Simulation summary

- Zr4NbAl3 [I4/mcm]: r2SCAN field gradient Vzz (Zr) 3.63 ×10²¹ V/m², field gradient's asymmetry (Zr) 0.47, quadrupole coupling size (Zr) 15.4 MHz, highest NQR line (Zr) 4.45 MHz, field gradient Vzz (Nb) 13.6 ×10²¹ V/m², field gradient's asymmetry (Nb) 0.00
- Pd6Cu2Zn [C2/m]: r2SCAN mean interband ε2 from 800 to 2500 nm 52
- HgMn2SnCl8 [P2/m], Sn-119 Moessbauer spectrometry: r²SCAN+rVV10 isomer shift against CaSnO3 or SnO2 (Sn) 4.39 mm/s, quadrupole splitting (Sn) -0.19 mm/s, field gradient Vzz (Sn) 2.05 ×10²¹ V/m², field gradient's asymmetry (Sn) 0.80
- Cu2O [Pn-3m], Si dopant on an O site (Si(O)): r²SCAN, against HSE06's band edges defect's donor level, below the conduction-band bottom 1.35 eV, defect's acceptor level, above the valence-band top 1.59 eV, defect's deepest level, from the nearer band edge 0.68 eV
- ZnO, Li hopping between interstitial positions, q=+1: RPA+ on r²SCAN's orbitals (remark: this method missed its lab check) migration barrier (along [0 0 1]) 0.68 eV
- Rh5Si3 [Pbam], (121) face: PBEsol surface energy 2.24 J/m2
- LiTl2RuCl6 [P-3m1]: HSE06 calculated least direct gap 2.05 eV
- Ti6FeIr [I4/mmm]: r2SCAN sizes of spin moments (with spin-orbit coupling, Fe) 1.77 μB
- SrVCoAs2 [I-4m2]: r2SCAN net magnetic moment 0.00 μB/atom
- MoPt14Cu [P4/mmm]: r2SCAN mean Bader charge (Mo) 1.33 e, mean Bader charge (Pt) -0.13 e, mean Bader charge (Cu) 0.50 e
- Zr0.6La0.4O1.8/4H-SiC gate stack: r²SCAN with hybrid band edges (remark: a learned potential made the glass; this method failed a lab check: barrier for electrons) electron barrier 0.223 eV
- Fe2PtNiN [P4/mmm], at 15 GPa: rVV10 calculated band gap 0.00 eV
- Fe2WO6 [P42/mnm]: r2SCAN formation energy -1.94 eV/atom
- CrNi3Pt4 [I4/mmm]: r2SCAN shear modulus 99.4 GPa, Young's modulus 258 GPa, Poisson ratio 0.30, density 15.6 g/cm³, hydrostatic bulk modulus 214 GPa, universal anisotropy index 0.47
- C6H17AsN2O5 [P-1]: r²SCAN+rVV10 electrons per atom (filled shells, C 2p) 3.0, band centre from the valence band top (filled shells, C 2p) -5.12 eV, electrons per atom (filled shells, H 1s) 0.6, band centre from the valence band top (filled shells, H 1s) -5.73 eV, electrons per atom (filled shells, As 4s) 0.5, band centre from the valence band top (filled shells, As 4s) -9.23 eV
- MnGaPa2O8 [C2/m]: r2SCAN energy above hull 114 meV/atom, cohesive energy 6.46 eV/atom, density 7.66 g/cm³, formation energy with spin-orbit coupling -3.018 eV/atom
- Hf4GeAs3 [P-3m1]: r2SCAN permittivity at 633 nm (ε1) -0.47, permittivity at 633 nm (ε2) 17
- La2FeRu2 [Immm]: r2SCAN largest spin moment within a sphere 2.98 μB
- HgCdAs2P2 [C222_1]: Meep, on r²SCAN+rVV10 with the gap of HSE06 wire-grid extinction ratio at 365 nm 48.1 dB, wire-grid transmittance at 365 nm 60 %
- Sc2Zn2In [P4/mbm]: r2SCAN unscreened plasma energy of free electrons 3.76 eV, least unscreened plasma energy over polarisations 2.87 eV, lowest plasmon 13.39 eV, plasmonic quality −ε1/ε2 at 633 nm 0.16, sunlight absorbed by an opaque piece 42 %, daylight through a 10 nm film 28 %
- Ti7Mn8Ga [Pm-3m], double counting: fixed, bands: r2scan, kelvin: 600: r²SCAN+DMFT at 600 K with a fixed double counting, paramagnetic paramagnet's gap by DMFT 0.0 eV
- ThFeIr2 [P4/mmm], (112) face: r2SCAN work function 2.91 eV
- ordered MgTe0.8S0.2 [I-4m2], electrons in the conduction band: HSE06 + SOC Seebeck coefficient at 900 K (doping 1e+18 per cm³) -466 μV/K, Seebeck coefficient at 900 K (doping 1e+19 per cm³) -272 μV/K, Seebeck coefficient at 900 K (doping 1e+20 per cm³) -116 μV/K
- o-MgB12C2, at 300 K: r2SCAN cubic forces at classical thermal displacements percent of harmonic 11, four phonon percent of heat carrying phonons scattering 8, tunnelling percent of conductivity 2
- MgTaO [P-3m1]: r2SCAN volume 13.1 Å³/atom
- Sc6IrPd5 [Cmmm]: r2SCAN elastic constant (C44) 49.7 GPa, elastic constant (C55) 49.3 GPa, elastic constant (C66) 33.0 GPa
- Nd2ScCrO6 [P2_1/c]: r²SCAN+U net moment without 4f moments 0.00 μB per formula unit
- Te2O5 [P2_1]: HSE06 formation energy -0.87 eV/atom
- CdFeInTiO6 [Pmn2_1]: r²SCAN+U density 5.85 g/cm³, energy above competing phases 114 meV/atom
- DyNbO4 [I4_1/a], Dy vacancy (V(Dy)), in the growth that favours it most: r²SCAN with HSE06 band edges (remark: further charges may be stable) formation energy with Fermi level in mid gap 1.74 eV
- BrI [P6_3/mmc]: LDA (remark: doubtful: it includes the strain energy of another functional's geometry) formation energy -0.10 eV/atom; vs expt.: BrI (Cmc21): formation enthalpy -2.5 kcal/mol (from solid iodine and liquid bromine, calorimetry)
- La2YSi2 [P4/mbm]: r2SCAN permittivity at 633 nm (ε1) 3.2, permittivity at 633 nm (ε2) 18